Computed values

Compound & Space group & Theory & Formation enthalpy [eV atom⁻¹] \\
\hline
S$_{6}$Sc$_{3}$Sn & No. 148 & r2SCAN & -1.66 \\